Compound	Space group	System	Functional	High-frequency dielectric constant in the independent-particle approximation with spin-orbit coupling
hafnium tin oxide HfSn2O6	Pnnm	gap: HSE06, wavelength: 589, thickness: 500	PBE with spin-orbit coupling, by independent particles and with the shift to HSE06's gap	4.03